DFT results

DFT (PBEsol) run on AcVGe3 in P63/mmc, (0001)-oriented surface finished: surface energy = 1.33 J/m²
r2SCAN meta-GGA run on In2Zr9N9 in I4/mmm, treated as non-magnetic finished: density = 6.98 g/cm³, cohesive energy = 6.64 eV/atom, states at Fermi level = 0.312 per eV per atom
DFT (PBEsol) run on EuCu4P3 in P4/mmm finished: plasma energy (carriers by spin, majority) = 2.4 eV, electron phonon coupling lambda (carriers by spin, majority) = 0.10, transport electron phonon coupling (carriers by spin, majority) = 0.12, plasma energy (carriers by spin, minority) = 2.7 eV, states at Fermi level (carriers by spin, minority) = 0.14 per eV per atom, electron phonon coupling lambda (carriers by spin, minority) = 0.39
r2SCAN meta-GGA run on BaSr4Ga2 in Cmmm finished: states at the Fermi level per eV per atom of its element (Ba 5d) = 0.82, states at the Fermi level per eV per atom of its element (Sr 4d) = 0.62, states at the Fermi level per eV per atom of its element (Ga 4s) = 0.024, states at the Fermi level per eV per atom of its element (Ga 4p) = 0.57
r2SCAN meta-GGA run on Tm4Os7Ge6 in Im-3m finished: elastic constant (C11) = 319 GPa, elastic constant (C12) = 119 GPa, elastic constant (C44) = 95.2 GPa
r2SCAN+rVV10 run on C5H12Cl2N4OZn in P-1 finished: electrons per atom (filled shells, N 2p) = 3.7, band centre from the valence band top (filled shells, N 2p) = -4.62 eV, electrons per atom (filled shells, H 1s) = 0.6, band centre from the valence band top (filled shells, H 1s) = -5.48 eV, electrons per atom (filled shells, Cl 3p) = 5.7, band centre from the valence band top (filled shells, Cl 3p) = -1.60 eV
r2SCAN meta-GGA run on CaCuTeF in P4/nmm finished: formation energy = -2.05 eV per atom
TM run on Mg3Ir2CuIn3 in P-62m (remark: doubtful) finished: density of states within about 0.2 eV of the Fermi level = 0.440 states/eV per atom
r2SCAN+SOC run on HfV2O7 in Pa-3, electrons finished: highest power factor over relaxation time (300 K) = 12 ×10¹⁰ W/(m K² s), highest power factor over relaxation time (600 K) = 27 ×10¹⁰ W/(m K² s), highest power factor over relaxation time (900 K) = 37 ×10¹⁰ W/(m K² s)
ensemble Monte Carlo (on r2SCAN's valleys corrected by HSE06) run on SbAsTe3 in C2/m finished: drift velocity of electrons at 100 kV/cm = 0.46 10⁷ cm/s
r2SCAN+rVV10 run on amorphous Si93Zr7 oxynitride with 62% N (remark: a learned potential made the glass; this method failed its lab check; its conductivities tend to be low) finished: Allen-Feldman thermal conductivity (100 K) = 0.437 W/(m K), Allen-Feldman thermal conductivity (150 K) = 0.690 W/(m K), Allen-Feldman thermal conductivity (200 K) = 0.885 W/(m K), Allen-Feldman thermal conductivity (250 K) = 1.03 W/(m K), Allen-Feldman thermal conductivity (400 K) = 1.30 W/(m K), Allen-Feldman thermal conductivity (500 K) = 1.39 W/(m K)
r2SCAN meta-GGA run on Ca7Ge2NbN9 in P21/m, neutral Ge vacancy defect, Wyckoff position 2e at (0.54, 0.25, 0.72), Ge-rich limit finished: change of net moment = 0.0 μB
r2SCAN meta-GGA run on Sc2RhPdGa4 in Amm2 finished: elastic constant (C11) = 149 GPa, elastic constant (C12) = 108 GPa, elastic constant (C13) = 89.7 GPa, elastic constant (C22) = 199 GPa, elastic constant (C23) = 86.8 GPa, elastic constant (C33) = 188 GPa
HSE06 hybrid DFT run on Sr2NbVO6 in I4/m finished: sizes of the largest moments within atomic spheres (V) = 1.47 μB
r2SCAN+rVV10 run on CdS(10-10) (P63mc) grown on SnF3(100) (Fm-3m) finished: work of separation = 0.325 J/m², shortest distance across = 2.25 Å, interface dipole = -0.438 eV
r2SCAN+rVV10 run on CsBa2SnS4 in Cmcm finished: states at the Fermi level per eV per atom of its element (Ba 5d) = 0.008, states at the Fermi level per eV per atom of its element (Sn 5s) = 0.11, states at the Fermi level per eV per atom of its element (Sn 5p) = 0.072, states at the Fermi level per eV per atom of its element (S 3p) = 0.043
r2SCAN+rVV10 run on CuInTeS in Cc, temp. 300 K finished: frequency below which heat is carried (50%) = 32 cm-1, frequency below which heat is carried (90%) = 61 cm-1
r2SCAN+rVV10 with HSE06 band edges run on Li2CN2(101) (I4/mmm)/BaGeO3(001) (P212121) heterojunction finished: valence offset (film less substrate) = 2.29 eV, conduction offset (film less substrate) = 1.70 eV
r2SCAN meta-GGA run on V2Co9Ga in P4/mmm finished: interband ε2 (3 eV) = 24, interband ε2 (5 eV) = 6.3
HSE06 hybrid DFT run on MoIr2Co in Amm2 (remark: doubtful) finished: formation energy = -0.28 eV per atom
r2SCAN+rVV10 run on AgInSnSe4 in I-4 finished: energy above hull = 6 meV/atom, cohesive energy = 3.34 eV/atom, density = 5.61 g/cm³, formation energy with spin-orbit coupling = -0.467 eV/atom
r2SCAN meta-GGA run on WPtNi in I4mm, (110)-oriented surface, film thickness 3.8 Å finished: mean distance to the nearest neighbour = 2.473 Å, distance between the film's outermost nuclei = 2.006 Å, shortest distance between two atoms = 2.425 Å
r2SCAN with HSE06 band edges run on anatase (TiO2), interstitial As atom (remark: further charges may be stable) finished: transition level above valence band (+5/+3) = 2.90 eV
r2SCAN+rVV10 run on TlBiIn2Br6 in P21/c finished: volume = 34.5 Å³ per atom
DFT (PBEsol) run on Ga3P2As in P3m1, -1.5% equibiaxial strain in (0001) finished: lattice constant a = 3.838 Å, lattice constant c = 9.611 Å, density = 4.688 g/cm³, mean distance to the nearest neighbour = 2.356 Å, shortest distance from As to its first shell of neighbours = 2.390 Å, longest distance from As to its first shell of neighbours = 2.441 Å
r2SCAN meta-GGA run on w-BN in P63mc finished: mean phonon frequency (B) = 878 cm-1, mean phonon frequency (N) = 829 cm-1
r2SCAN meta-GGA run on SrCa3ZnSi7 in P-6m2 finished: magnetic moment = 0.00 μB per atom
PBEsol+SOC run on HfZr5 in P6/mmm finished: superconducting temperature at other mu star (0.10) = 1.4 K, superconducting temperature at other mu star (0.16) = 0.36 K
HSE06 hybrid DFT run on Mo2GaC MAX phase in P63/mmc, -1% biaxial strain in the (0001) plane (remark: without LO-TO splitting) finished: highest zone-center phonon = 664 cm⁻¹
r2SCAN meta-GGA run on K2Ce(PO4)2 in I41/amd finished: electrons per atom (filled shells, K 3p) = 6.0, band centre from the valence band top (filled shells, K 3p) = -11.91 eV, electrons per atom (filled shells, Ce 5d) = 1.4, band centre from the valence band top (filled shells, Ce 5d) = -3.45 eV, electrons per atom (filled shells, Ce 4f) = 0.8, band centre from the valence band top (filled shells, Ce 4f) = -1.53 eV
r2SCAN shifted to the HSE06 gap run on BaAu(SeO3)2 in C2/c finished: calculated onset above band gap = 0.04 eV, onset of direct absorption at 10 per μm = 2.36 eV, direct absorption at 589 nm = 0.00 per μm, efficiency of an ideal solar cell 0.5 μm thick by direct absorption = 5.2 %
MS2 run on CaIn2BaCl6 in R3 finished: electron effective mass = 0.91 electron masses